B1 ZrN | r²SCAN | conventional cell volume 96.45 Å³ | number of formula units Z 4
AlGaIn2P4 (P-42c, no. 112) | r²SCAN | unit cell volume (16 atoms) 365.9 Å³ | volume per atom 22.87 Å³
Sn (C222_1, no. 20) | r²SCAN | cell volume V 1020 Å³ | number of atoms in the cell 28
WMgN2 (P6_3/mmc, no. 194) | r2SCAN+rVV10 | unit-cell volume (8 atoms) 76.96 Å³ | volume per atom 9.620 Å³
ZnCd2SeTe2 (Cmc2_1, no. 36) | HISS | unit-cell volume 727.4 Å³ | number of formula units Z 4
NiLi6Cl8 (Fm-3m, no. 225) | SevenNet-0 (machine-learned potential) | unit-cell volume (Z = 4) 1088 Å³
CoNiSn8 (C222) | PBE | unit cell volume 469.2 Å³ | number of formula units Z 2
SnTiSr2O6 (P4/mmm, no. 123) | rigid-ion Morse (force field) | unit cell volume (10 atoms) 127.8 Å³
MgO (R-3m) | PBEsol | unit cell volume (hexagonal axes) 452.9 Å³ | number of formula units Z 24
In3LiSc3Si2 (P-62m, no. 189) | AM05 | unit-cell volume (9 atoms) 169.3 Å³
PtNi2CuTi8 (I4/mmm, no. 139) | HSE12s | volume of the conventional unit cell 359.0 Å³ | number of atoms in the cell 24
SrCaCu2Ga2 (P-3m1) | optB88-vdW | cell volume V 131.7 Å³ | number of atoms in the cell 6
β′-AgZn (Pm-3m) | LDA | unit cell volume (Z = 1) 29.22 Å³ | volume per atom 14.61 Å³
KF (P6_3/mmc, no. 194) | r2SCAN+rVV10 | conventional cell volume (8 atoms) 146.8 Å³
InBiO2 (R-3m) | optB86b-vdW | cell volume (hexagonal axes, Z = 3) 204.4 Å³
LiCu3 (Pm-3m) | HSEsol | volume of the unit cell 46.64 Å³ | number of atoms in the cell 4